Computed values

According to r2SCAN, HPC-Bi$_{2}$O$_{3}$ has an average Bader volume of Bi of 18.1 Å³ and an average Bader volume of O of 13.4 Å³.
According to r2SCAN+rVV10, trigonal Sn$_{2}$Sb$_{2}$Se$_{5}$ (P-3m1) has an average Bader volume of Sn of 22.9 Å³, an average Bader volume of Sb of 23.2 Å³ and an average Bader volume of Se of 30.2 Å³.
According to r2SCAN+rVV10, orthorhombic CsRbTlBi (Imm2) has an average Bader volume of Cs of 40.6 Å³, an average Bader volume of Rb of 32.4 Å³, an average Bader volume of Tl of 44.1 Å³ and an average Bader volume of Bi of 56.2 Å³.
At the r2SCAN+rVV10 level, monoclinic C$_{12}$H$_{21}$NO (P2$_{1}$) shows an average Bader volume of C of 8.6 Å³, an average Bader volume of H of 6.4 Å³, an average Bader volume of O of 16.2 Å³ and an average Bader volume of N of 9.7 Å³.